Calculated properties

[DFT-r2SCAN] melt-quenched amorphous Ta–O (28.6 at.% Ta and 71.4 at.% O), H(i), mean over sites, Fermi level at the valence band's top, against H2 molecules (remark: the same calculation in HSE06 failed its lab check; a learned potential made the glass): defect formation energy E_f in the +1 charge state = -2.90 eV, defect formation energy E_f in the 0 charge state = 0.87 eV, defect formation energy E_f in the -1 charge state = 3.74 eV
[DFT-HSE06] melt-quenched amorphous Al–Hf–O (25 at.% Al, 12.5 at.% Hf and 62.5 at.% O), F(O), mean over sites, Fermi level at the valence band's top, against F2 molecules and O2 molecules (remark: this method failed its lab check; a learned potential made the glass; the carrier often lies away from the defect): defect formation energy E_f in the 0 charge state = 1.75 eV, defect formation energy E_f in the -1 charge state = 6.37 eV
[DFT-HSE06] melt-quenched amorphous In–O (40 at.% In and 60 at.% O), Cl(i), mean over sites, Fermi level at the valence band's top, against Cl2 molecules (remark: this method failed its lab check; a learned potential made the glass): defect formation energy E_f in the +1 charge state = 0.09 eV, defect formation energy E_f in the 0 charge state = 1.86 eV, defect formation energy E_f in the -1 charge state = 2.93 eV
[DFT-r2SCAN] melt-quenched amorphous Y–O (40 at.% Y and 60 at.% O), Yb(Y), mean over sites, Fermi level at the valence band's top, against fcc Yb and hcp Y (remark: the same calculation in HSE06 failed its lab check; a learned potential made the glass): defect formation energy E_f in the 0 charge state = 1.01 eV, defect formation energy E_f in the -1 charge state = 4.13 eV